ordered Mo$_{0.5}$W$_{0.5}$NbSe$_4$ in Pmm2 by r²SCAN+D3(BJ)-ATM → volume of the conventional unit cell 258.0 Å³, number of atoms in the cell 12
Mg3TiRh4 in P4/mmm by PBEsol → unit cell volume 115.5 Å³, number of atoms in the cell 8